crystal, space group, method, remark, total spin moment [μB per formula unit]
Er6MnBi2, P-62m, DFT-r2SCAN, 4f moments left out, 1.00
Rb2CaH2F2, I4/mmm, r²SCAN+rVV10, -, 0.00
BaHgCrF4, Cccm, r²SCAN+U, -, 0.00
TiVO2, R-3m, DFT-PBE, -, 1.15